Computed values

* orthorhombic BaAu5Si2 (Pnma): r2SCAN nearest neighbours (Au–Si) 2.42 Å, nearest neighbours (Ba–Au) 3.44 Å
* Sr4BiPt4O11 (P-1): r2SCAN nearest neighbours (Pt–O) 2.01 Å, nearest neighbours (Bi–O) 2.07 Å, nearest neighbours (Sr–O) 2.49 Å
* C15H17Br2FeN2O3 (P-1): r²SCAN+rVV10 nearest neighbours (N–H) 1.03 Å, nearest neighbours (H–C) 1.08 Å, nearest neighbours (C–O) 1.31 Å, nearest neighbours (N–C) 1.34 Å, nearest neighbours (C–C) 1.38 Å, nearest neighbours (C–Br) 1.90 Å
* rhombohedral Cs3Pr3NpS8 (R-3m): r²SCAN+rVV10 nearest neighbours (Np–S) 2.72 Å, nearest neighbours (Pr–S) 2.86 Å, nearest neighbours (Cs–S) 3.50 Å
* orthorhombic Nb14IrPd (Cmmm): r2SCAN nearest neighbours (Nb–Ir) 2.76 Å, nearest neighbours (Nb–Nb) 2.77 Å, nearest neighbours (Nb–Pd) 2.79 Å
* La5Mg4Zn4 (I4/m): r2SCAN nearest neighbours (Mg–Zn) 2.77 Å, nearest neighbours (La–Zn) 3.12 Å
* monoclinic In2GaAlTe4 (C2): r²SCAN+rVV10 nearest neighbours (Al–Te) 2.64 Å, nearest neighbours (Ga–Te) 2.66 Å, nearest neighbours (In–Te) 3.21 Å
* Zr6MoPd (I4/mmm): r2SCAN nearest neighbours (Zr–Mo) 2.87 Å, nearest neighbours (Zr–Pd) 2.87 Å, nearest neighbours (Zr–Zr) 3.08 Å
* hexagonal KZn4SbO7 (P6_3mc): r2SCAN nearest neighbours (Zn–O) 1.91 Å, nearest neighbours (Sb–O) 2.00 Å, nearest neighbours (K–O) 3.05 Å
* RbPbPSe4 (P21/m): r²SCAN+rVV10 nearest neighbours (P–Se) 2.20 Å, nearest neighbours (Pb–Se) 3.03 Å, nearest neighbours (Rb–Se) 3.47 Å
* cubic Ba3SnS4 (Pm-3m): r²SCAN+rVV10 nearest neighbours (Ba–S) 3.13 Å, nearest neighbours (Sn–S) 3.13 Å
* tetragonal Sc2Ni4ZnGe3 (P-4m2): r2SCAN nearest neighbours (Ni–Ge) 2.23 Å, nearest neighbours (Ni–Zn) 2.36 Å, nearest neighbours (Sc–Ni) 2.92 Å